{"formula": "orthorhombic IrSmGe₂", "sg": "Immm, orthorhombic", "case": "193Ir Mössbauer spectrum", "xc": "r2SCAN meta-GGA", "isomer shift against Ir metal (Ir) [mm/s]": 0.13}
{"formula": "trigonal IrMnAgO₆", "sg": "P-31c, trigonal", "xc": "r2SCAN meta-GGA", "mean Bader basin volume (Ag) [Å³]": 14.9, "mean Bader basin volume (Mn) [Å³]": 6.6, "mean Bader basin volume (Ir) [Å³]": 10.6, "mean Bader basin volume (O) [Å³]": 11.7}
{"formula": "cubic VBaS₃", "sg": "Pm-3m, cubic", "xc": "r²SCAN-L", "density of states within about 0.2 eV of the Fermi level [states/eV per atom]": 0.713, "spin polarisation near the Fermi level [%]": 79.84, "largest spin moment on one atom [μB]": 1.048}
{"formula": "monoclinic La₂Si₂O₇", "sg": "P2₁/c, monoclinic", "case": "conduction-band electrons", "xc": "HSE06 with spin–orbit coupling", "Seebeck coefficient at 600 K (doping 1e+18 per cm³) [μV/K]": -512, "Seebeck coefficient at 600 K (doping 1e+19 per cm³) [μV/K]": -317, "Seebeck coefficient at 600 K (doping 1e+20 per cm³) [μV/K]": -141, "Seebeck coefficient at 600 K (doping 1e+21 per cm³) [μV/K]": -59}
{"formula": "trigonal ZrN₂O₆F₂", "sg": "P-3m1, trigonal", "xc": "r²SCAN+D3(BJ)", "lowest optical phonon at the zone centre (negative if imaginary) [cm⁻¹]": -95.80}
{"formula": "orthorhombic NpBa₂RbS₅", "sg": "Immm, orthorhombic", "xc": "r²SCAN+rVV10", "mean electron effective mass [electron masses]": 3.10}
{"formula": "w-AlN", "case": "interstitial Fe atom (Feᵢ)", "xc": "r²SCAN with HSE06 band edges", "emission width at 300 K (hole capture at charge 0) [eV]": 0.72}
{"formula": "rhombohedral Ag₃NSeO₃", "sg": "R3c, rhombohedral", "case": "interstitial Ag (Agᵢ)", "xc": "HSE06 hybrid DFT", "transition level above valence band (+1/0) [eV]": 1.77, "transition level below conduction band (+1/0) [eV]": 0.08}
{"formula": "monoclinic Sr₄Ba₂N₃H₃", "sg": "C2/m, monoclinic", "case": "+1% equibiaxial strain in (010)", "xc": "HSE06 hybrid DFT", "longest distance from N to its first shell of neighbours [Å]": 2.696, "strain normal to the (010) plane [%]": -0.442}
{"formula": "monoclinic Al₄Sc₂Sr₆O₁₅", "sg": "C2, monoclinic", "xc": "r2SCAN meta-GGA", "remark": "signs depend on the cell's orientation", "electrons' part of the Pockels coefficient (r22) [pm/V]": 0.25, "electrons' part of the Pockels coefficient (r12) [pm/V]": 0.03, "electrons' part of the Pockels coefficient (r41) [pm/V]": 0.06, "electrons' part of the Pockels coefficient (r61) [pm/V]": 0.03, "electrons' part of the Pockels coefficient (r52) [pm/V]": 0.06, "electrons' part of the Pockels coefficient (r63) [pm/V]": 0.06}
{"formula": "L10 PdNi", "xc": "EAM (force field)", "shear modulus (Hill average) [GPa]": 49.44, "Young's modulus (Hill average) [GPa]": 134.1, "elastic constant C11 [GPa]": 227.2, "elastic constant C12 [GPa]": 94.83, "elastic constant C13 [GPa]": 140.9, "elastic constant C33 [GPa]": 188.5}
{"formula": "trigonal Ac₂S₂Te", "sg": "P-3m1, trigonal", "case": "(11-20) slab, 9.7 Å thick film", "xc": "DFT (PBEsol)", "surface energy [J/m²]": 0.7}
{"formula": "cubic Zn₂MnHf", "sg": "Fm-3m, cubic", "xc": "r2SCAN meta-GGA", "density [g/cm³]": 9.59, "energy above competing phases [meV/atom]": 72, "cohesive energy [eV/atom]": 3.29, "states at Fermi level [per eV per atom]": 0.49}
{"formula": "trigonal Ag₂PdI₆", "sg": "P-31m, trigonal", "xc": "WC", "remark": "without LO-TO splitting", "highest zone-center phonon frequency [cm⁻¹]": 155}
{"formula": "tetragonal V₃Cu₂Pb₂AgO₁₂", "sg": "I4₁/a, tetragonal", "xc": "r²SCAN+U", "density [g/cm³]": 6.37, "energy above competing phases [meV/atom]": 25}
{"formula": "hexagonal Zn₃Ru₂Ca", "sg": "P6/mmm, hexagonal", "xc": "r2SCAN meta-GGA", "states at the Fermi level per eV per atom of its element (Ca 3d)": 0.16, "states at the Fermi level per eV per atom of its element (Ru 4d)": 0.69, "states at the Fermi level per eV per atom of its element (Zn 3d)": 0.018}